compound, symmetry, method, calculated electronic band gap [eV]
Ba2Cu3CmO6, P4/mmm, HSE06 hybrid DFT, 2.1